Simulation summary

Task: estimate the r2SCAN result for Sc6NiSn2 (P-62m).
Answer: ⟨ε_2^inter⟩ (800–2500 nm) 23